First-principles data

fcc Ru / PBEsol / conventional cell volume (4 atoms): 53.54 Å³
rocksalt MgO / PBEsol / conventional cell volume: 74.61 Å³ / number of formula units Z: 4 / volume per atom: 9.326 Å³